DFT (r2SCAN) predicts that Ni6GaGe [Fm-3m] has a number of 3d electrons per nickel atom in filled states of 8.8, an occupied Ni 3d band center relative to the Fermi level of -2.03 eV, a number of 4s electrons per gallium atom in filled states of 1.3, an occupied Ga 4s band center relative to the Fermi level of -7.53 eV, a number of 4p electrons per gallium atom in filled states of 2.5 and an occupied Ga 4p band center relative to the Fermi level of -4.37 eV.

DFT (r2SCAN) gives La2Ce3AcN6 [C2/m] a number of 2p electrons per nitrogen atom in filled states of 3.9 and an occupied N 2p band center relative to the Fermi level of -2.55 eV.